Computed values

Formula, Symmetry, Theory, Density [g/cc], Energy above the convex hull of competing phases [meV/atom], E_coh [eV/atom], Fermi-level density of states [per eV per atom]
hexagonal HfCuSn, "P63mc, #186", r²SCAN, 10.88, -27, 4.80, 0.33